Computed values

tetragonal calcium aluminum tantalum oxide (Ca2AlTaO6) in P4mm, No. 99 by r2SCAN shifted to the HSE06 gap → n∞ 1.99, electronic contribution to the dielectric constant 3.96, refractive index at 589 nm 2.03, static electronic birefringence 0.066, 589 nm birefringence 0.074, Abbe number Vd 33
tetragonal CaCsICl2 in P4/mmm, No. 123 by r2SCAN shifted to the HSE06 gap+SOC → n∞ 1.72, electronic contribution to the dielectric constant 2.97, refractive index at 589 nm 1.75, static electronic birefringence 0.023, 589 nm birefringence 0.028, Abbe number Vd 36
rhombohedral barium calcium ruthenium oxide (Ba3CaRuO6) in R-3c, No. 167 by r2SCAN shifted to the HSE06 gap → n∞ 2.09, electronic contribution to the dielectric constant 4.38, refractive index at 589 nm 2.13, static electronic birefringence 0.059, 589 nm birefringence 0.053, threshold energy for direct absorption of 1 per micrometer 1.98 eV
hexagonal Rb2Te (rubidium telluride) in P63/mmc, No. 194 by r2SCAN+rVV10 shifted to the HSE06 gap → n∞ 2.06, electronic contribution to the dielectric constant 4.23, refractive index at 589 nm 2.21, static electronic birefringence 0.053, 589 nm birefringence 0.053, threshold energy for direct absorption of 1 per micrometer 2.80 eV
SrSn4Te5 in Immm by r2SCAN+rVV10 shifted to the HSE06 gap → n∞ 5.13, electronic contribution to the dielectric constant 26.3, refractive index at 589 nm 3.73, static electronic birefringence 0.786, 589 nm birefringence 0.816, threshold energy for direct absorption of 1 per micrometer 0.83 eV
monoclinic potassium iridium chloride (K3IrCl7) in Cm, No. 8 by r2SCAN+rVV10 shifted to the HSE06 gap → n∞ 2.04, electronic contribution to the dielectric constant 4.16, refractive index at 589 nm 2.13, static electronic birefringence 0.232, 589 nm birefringence 1.133, threshold energy for direct absorption of 1 per micrometer 1.38 eV
triclinic Cu2NiMn3P6O24 in P1, No. 1 by r2SCAN+U shifted to the HSE06 gap → n∞ 2.02, electronic contribution to the dielectric constant 4.09, refractive index at 589 nm 2.25, static electronic birefringence 0.070, 589 nm birefringence 0.148, threshold energy for direct absorption of 1 per micrometer 2.11 eV
AgPbFeF6 in P42nm by r2SCAN+U shifted to the HSE06 gap → n∞ 1.67, electronic contribution to the dielectric constant 2.78, refractive index at 589 nm 1.70, static electronic birefringence 0.034, 589 nm birefringence 0.036, Abbe number Vd 26